{"compound": "TiNi6Al5", "space_group": "Immm", "method": "DFT (r2SCAN)", "bulk modulus [GPa]": 176}